[r2SCAN+rVV10] trigonal Al1 O4 P1 [P-3]: magnetic moment = 0.00 μB/formula unit
[r2SCAN meta-GGA] rutile MnF2: magnetic moment = 0.00 μB/formula unit